Simulation summary

## ErNiSn (space group Pnma), (101) surface, no spin
DFT (r2SCAN) results
work function φ: 3.34 eV

## MnSn₂S₄ (space group Imma, orthorhombic)
DFT (r2SCAN) results
intraband plasma frequency: 2.56 eV
RMS Fermi velocity: 3.94 ×10⁵ m/s
resistivity–mean free path product (ρλ): 32.4 ×10⁻¹⁶ Ω m²
lowest Drude plasma frequency: 1.98 eV
maximum plasma energy ħω_p: 3.29 eV
resistivity scaling figure of merit ρλ for the best axis: 21.2 ×10⁻¹⁶ Ω m²

## C4H4Li2O6 (space group C2)
r2SCAN+rVV10 shifted to the HSE06 gap results
refractive index along the a axis at 589 nm: 1.49
index of refraction at 589 nm for light polarized perpendicular to the ab-plane: 1.60
refractive index nb at 589 nm: 1.69

## Zn₃BeO₄ (space group I4̄2m, tetragonal)
DFT (r2SCAN) results
energy offset between the first and second valence bands: 0.00 eV

## monoclinic Na₂CO₃
GW (G0W0 from r2SCAN) results
calculated smallest valence-to-conduction band separation at the same k-point: 8.06 eV
renormalisation factor Z at the valence-band maximum: 0.81
Z factor at the conduction band edge: 0.88

## AgNiAlF₆ (space group P3̄1c, trigonal), at T = 600 K
r2SCAN+U results
cubic-to-harmonic force ratio in percent at classical thermal displacements: 25
percentage contribution of four-phonon processes to the scattering of heat-carrying phonons: 26
coherences' conductivity κC as a percentage of total lattice thermal conductivity: 36

## periclase (MgO), copper dopant on a magnesium site
hybrid DFT (HSE06) results
(1+/0) donor level above the valence band: 1.33 eV
(1+/0) donor level below the conduction band: 5.21 eV
(0/1-) acceptor level above the valence band: 3.80 eV
(0/1-) acceptor level below the conduction band: 2.74 eV

## Pnma BaSi2O5(100) on Pnma GaO2H(100)
r2SCAN+rVV10 with HSE06 band edges results
ΔEv (BaSi₂O₅ relative to GaO₂H): 1.79 eV
ΔEc (BaSi₂O₅ relative to GaO₂H): 2.95 eV

## Zr₂Pd₃Si₄ (space group Cmce, orthorhombic)
DFT (r2SCAN) results
4d-projected local density of states at the Fermi level per eV per zirconium atom: 0.76
4d-projected local density of states at the Fermi level per eV per palladium atom: 0.22
3p-projected local density of states at the Fermi level per eV per silicon atom: 0.21

## La₂PdAs (space group Cmcm, orthorhombic)
r2SCAN+rVV10 results
electric field gradient Vzz at As: 1.12 ×10²¹ V/m²
η of the EFG at As: 0.68
modulus of the arsenic nuclear quadrupole coupling e²Qq/h: 8.39 MHz
highest-frequency As NQR line: 4.51 MHz

## Sr3Pt2Bi3 (space group Cmcm)
r2SCAN+rVV10 results
interband ε2 averaged over 800–2500 nm: 16

## Ga₂AsP(001) [P4̄m2] [zincblende (100)] grown on ZnSiAs₂(100) [I4̄2d], coincidence cell 4
r2SCAN+rVV10 results
smallest atom-to-atom distance between the two slabs: 2.32 angstrom
interface dipole potential step: 0.32 eV